First-principles data

| Formula | Space group | System | Method | Remark | Result |
|---|---|---|---|---|---|
| W₃Sn | Pm-3n, No. 223 | - | PBEsol | - | lowest q = 0 optical phonon frequency ν_opt (minus sign if imaginary) 81.20 cm^-1 |
| Mg₅Au₃ | Cmmm, No. 65 | - | PET-OMat-S (machine-learned potential) | - | lowest q = 0 optical phonon frequency ν_opt (minus sign if imaginary) 31.16 cm^-1 |
| L12 titanium trialuminide | Pm-3m, No. 221 | ε_[110] = -0.5%, uniaxial | MEAM (force field) | - | lowest q = 0 optical phonon frequency ν_opt (minus sign if imaginary) 223.4 cm^-1 |
| Ag2GeTe2S | Cmc21 | at 1 GPa | r2SCAN | - | lowest q = 0 optical phonon frequency ν_opt (minus sign if imaginary) 21.50 cm^-1 |
| Ta₂Nb | I4/mmm, No. 139 | - | BEEF-vdW | - | lowest q = 0 optical phonon frequency ν_opt (minus sign if imaginary) 133.6 cm^-1 |
| Ag₂Al₂SSe₃ | C2, No. 5 | ε_[100] = +2.4%, uniaxial | PBEsol | - | lowest q = 0 optical phonon frequency ν_opt (minus sign if imaginary) 26.27 cm^-1 |
| Zr₂AgAl | P4/mmm, No. 123 | ε_[110] = +1.5%, uniaxial | PET-OMAD-S (machine-learned potential) | - | lowest q = 0 optical phonon frequency ν_opt (minus sign if imaginary) 101.3 cm^-1 |
| Ag2CaSnSe4 | I-42m | - | r2SCAN | - | lowest q = 0 optical phonon frequency ν_opt (minus sign if imaginary) 24.24 cm^-1 |
| AlGa3N2P2 | P3m1 | on the lattice of AlGa3N2As2 | HSE06 | doubtful: differences from other cells or methods may come from unequal k-meshes, smearings or other settings | lowest q = 0 optical phonon frequency ν_opt (minus sign if imaginary) 80.61 cm^-1 |
| HfNi₅ | Cmmm, No. 65 | biaxially strained by +3% in the (100) plane | PBEsol | - | lowest q = 0 optical phonon frequency ν_opt (minus sign if imaginary) 118.9 cm^-1 |
| ScZnAlO₄ | Imma, No. 74 | - | PET-OMat-S (machine-learned potential) | - | lowest q = 0 optical phonon frequency ν_opt (minus sign if imaginary) 125.3 cm^-1; mean κ_lat (T = 300 K) 11.18 W/mK; lattice thermal conductivity (κxx + κyy + κzz)/3 at 300 K with one isotope per element 11.33 W/mK |
| Ga₂TeSe | R-3m, No. 166 | - | PET-OMAD-S (machine-learned potential) | - | lowest q = 0 optical phonon frequency ν_opt (minus sign if imaginary) 83.34 cm^-1 |
| TaNiGa | F-43m | -1% biaxial strain in the (001) plane | PBEsol | - | lowest q = 0 optical phonon frequency ν_opt (minus sign if imaginary) 199.3 cm^-1 |
| Ba₂MgCrO₆ | Fm-3m, No. 225 | - | PBEsol | - | lowest q = 0 optical phonon frequency ν_opt (minus sign if imaginary) 125.0 cm^-1 |
| Sc₅SbP₄ | Immm, No. 71 | in the Y₅SbP₄ lattice | PBEsol | - | lowest q = 0 optical phonon frequency ν_opt (minus sign if imaginary) 63.62 cm^-1 |
| Zn₂GeTe₄ | I-42m, No. 121 | - | HSE06 | - | lowest q = 0 optical phonon frequency ν_opt (minus sign if imaginary) 56.18 cm^-1 |